Ba2LaTaO6 [P4/mmm] by LDA → unit-cell volume (Z = 1) 160.1 Å³
Ti4NiAl [I422] by r2SCAN+rVV10 → unit-cell volume 188.9 Å³, number of formula units Z 2
PdCuZn2 [No. 225] by GAM → unit-cell volume 230.7 Å³, number of formula units Z 4
ordered Sn0.75Ge0.25O2 [No. 12] by PBE → unit-cell volume 284.7 Å³, number of atoms in the cell 24
Tl2WO6 [No. 150] by B3LYP → unit-cell volume 368.6 Å³, number of formula units Z 3
Ba2InSbSe5 [No. 36] by revPBE+D3 → unit-cell volume (Z = 4) 1050 Å³
YSc2In3Se6 [No. 12] by SevenNet-0 (machine-learned potential) → unit-cell volume (Z = 2) 650.4 Å³
VHfSe2S2 [No. 156] by rev-vdW-DF2 → unit-cell volume (6 atoms) 126.3 Å³